* HfAgYS4 (001) surface (space group Imma, no. 74), Ag-terminated, with 2 S beneath, from the bulk band edges: HSE surface electron affinity 4.15 eV
* Hf2MoO7 (space group P21/c): r2SCAN+rVV10 computed band gap 2.59 eV
* ordered Fe3Al0.5Ga0.5Ge2 (space group Immm, no. 71): HISS density of states within about 0.4 eV of the Fermi level 0.306 states/eV per atom, spin polarisation near the Fermi level -1.40 %, largest spin moment on one atom 2.878 μB
* AlCoIrMn (space group F-43m, no. 216): GGA-PBEsol lattice constant a 5.834 Å